Calculated properties

| Crystal | Symmetry | Theory | Result |
|---|---|---|---|
| triclinic lanthanum bismuth scandium oxide La17Bi6ScO36 | P1 | r2SCANh | unit-cell volume 1069 Å³; number of formula units Z 1 |
| monoclinic intermetallic Ti8LiPtCu2 | C2/m | HSE | unit cell volume 375.3 Å³; number of atoms in the cell 24 |
| tetragonal UOCl3 | P42/mnm | r2SCAN+rVV10 | volume of the unit cell (Z = 4) 517.0 Å³ |
| rock-salt MgS | Fm-3m | PBE+D3(BJ) | unit cell volume 136.8 Å³; number of atoms in the cell 8; volume per atom 17.10 Å³ |
| KPrO2 | R-3m | r²SCAN | conventional cell volume (hexagonal axes) 218.0 Å³; number of formula units Z 3 |
| tetragonal intermetallic Ta2VCu | P42/mmc | optB88-vdW | volume of the unit cell (Z = 2) 125.9 Å³; volume per atom 15.73 Å³ |
| tetragonal copper arsenide Cu4As | I4/m | r2SCAN+D3(BJ) | cell volume V 121.9 Å³; number of atoms in the cell 10 |
| monoclinic rubidium lutetium fluoride Rb3LuF6 | C2/m | HSE | conventional cell volume (Z = 2) 423.4 Å³; volume per atom 21.17 Å³ |
| Cu7In | Fm-3m | PET-OMat-S (machine-learned potential) | cell volume 418.9 Å³; number of formula units Z 4; volume per atom 13.09 Å³ |
| cubic intermetallic TaMo2 | Fd-3m | r²SCAN | volume of the conventional unit cell (24 atoms) 406.5 Å³ |
| Cs2NiAs2 | Pnma | r²SCAN | volume of the unit cell 670.2 Å³; number of formula units Z 4 |
| SnSi7 | P-43m | DFT-LDA | conventional cell volume (8 atoms) 167.9 Å³ |